At the DFT-PBE level, Ag1 Au1 [P4/mmm] shows a conventional cell volume (2 atoms) of 35.40 Å³.

At the DFT-PBE level, Li2WO4-IV [C2/c] shows a unit cell volume of 293.2 Å³, a number of formula units Z of 4 and a volume per atom of 10.47 Å³.

At the r2SCAN+rVV10 level, Ga2Te5 [I4/m] shows a conventional cell volume of 441.6 Å³ and a number of atoms in the cell of 14.

According to PBE+D3(BJ), BiSbSeTe2 [R3m] has a unit cell volume (hexagonal axes) of 458.2 Å³ and a number of formula units Z of 3.

At the r2SCANh level, Li2 O4 Te1 [P4122] shows a volume of the conventional unit cell of 299.9 Å³ and a number of atoms in the cell of 28.

According to DFT-r2SCAN, Hf4 O2 Sn1 Zn1 [P-6m2] (remark: doubtful: it relaxed to a cell whose proportions differ from the given one's by over 8%) has a cell volume of 127.5 Å³ and a number of formula units Z of 1.

According to DFT-PBEsol, Hg1 Mg3 Te4 [P-43m] has a cell volume V of 269.0 Å³ and a number of formula units Z of 1.

At the DFT-r2SCAN level, ZrFe3Ge2 [P63/mmc] shows a cell volume V (12 atoms) of 175.1 Å³.